With r2SCAN+U, we obtain for BaBi<sub>2</sub>CoO<sub>2</sub>(PO<sub>4</sub>)<sub>2</sub> in P2<sub>1</sub>/c, No. 14 an opposite-spin valence band edge below the VBM of 0.27 eV and an energy of the other spin channel's band edge above the conduction band minimum of 0.01 eV.
Calculations on strontium tin molybdenum oxide (Sr<sub>2</sub>SnMoO<sub>6</sub>) in P2<sub>1</sub>/c, No. 14 with r2SCAN meta-GGA yield an opposite-spin valence band edge below the VBM of 2.90 eV and an energy of the other spin channel's band edge above the conduction band minimum of 0.86 eV.